CaF3Hg (R3c, rhombohedral); r²SCAN; conventional cell volume (hexagonal axes) 495.3 Å³; number of formula units Z 6
K2Se6Sn2Zn (P4/ncc, tetragonal); rVV10; cell volume (44 atoms) 1342 Å³
AlLi9Mg6O12 (P2/m, monoclinic); r²SCAN; unit-cell volume 235.8 Å³; number of atoms in the cell 28
CoCuSi2 (Pmn2_1, orthorhombic); GGA-PBE; unit cell volume 100.5 Å³; number of atoms in the cell 8